Computed values

With DFT-r2SCAN, we obtain for NaVO2(OH)2 in Pbcn a volume of the unit cell of 361.3 Å³, a number of atoms in the cell of 32 and a volume per atom of 11.29 Å³. With r²SCAN+SOC, we obtain for MoPd₃ in P6₃/mmc, no. 194 a volume of the unit cell of 118.9 Å³, a number of atoms in the cell of 8 and a volume per atom of 14.86 Å³.